First-principles data

Co₅Zr in P6/mmm by PBEsol+SOC -> net moment per formula unit 6.2 μB
AlGaGeSiAs₂ in P3m1 by r2SCAN+rVV10 -> net moment 0.00 μB/formula unit
MgNbPd6 in Fm-3m by r2SCAN -> total spin moment per formula unit 0.00 μB
Rb2CuInI6 in R3 by r2SCAN+rVV10 -> magnetic moment 0.00 μB/formula unit
PtFe₄Cr in F4̄3m by r2SCAN -> net moment 7.29 μB/formula unit
CoBr₂ in P3̄m1 by revTPSS (remark: it relaxed far from the starting structure; in its own antiferromagnetic order) -> magnetic moment 0.00 μB per formula unit
Co3Cu in I4/mmm by LDA (remark: another spin order may be lower) -> total magnetic moment 4.88 μB per formula unit
2H-VS₂ in P6₃/mmc by rVV10 (remark: other calculations of this phase find no net moment) -> magnetic moment 0.86 μB per formula unit
CoFeB in Fmmm by r2SCAN+rVV10 -> total spin moment 3.55 μB/formula unit
Al₂Co₃W in P4/mmm by r2SCAN -> net magnetic moment 0.00 μB/formula unit
Ba5Nb2Pd4 in P4/mmm by PBEsol -> total magnetic moment 0.00 μB/formula unit
PbIr₄La in F4̄3m by r2SCAN -> total spin moment 0.00 μB per formula unit